Formula & Symmetry & Theory & Main component Vzz of the EFG tensor at Co [×10²¹ V/m²] & Asymmetry parameter η of the Co EFG tensor & abs(CQ) for Co [MHz] & Highest-frequency Co NQR line [MHz] & Main component Vzz of the EFG tensor at Cl [×10²¹ V/m²] & Asymmetry parameter η of the Cl EFG tensor \\
\hline
NaYCoCl6 & P-31c & r2SCAN+U+rVV10 & 8.17 & 0.00 & 82.9 & 17.8 & -6.58 & 0.71 \\